Calculated properties

| compound | theory | remark | result |
|---|---|---|---|
| largely disordered Tl3Ta on amorphous HfO2 with 7 O/nm² between them | r²SCAN with HSE06 band edges | a learned potential made the glass; doubtful | barrier height Φ$_{Bp}$ 3.305 eV |
| amorphous Si$_{0.6}$Ti$_{0.4}$O$_{1.71}$N$_{0.19}$ in contact with 4H-SiC | r²SCAN with hybrid band edges | a learned potential made the glass | valence band offset (barrier for holes) 2.12 eV |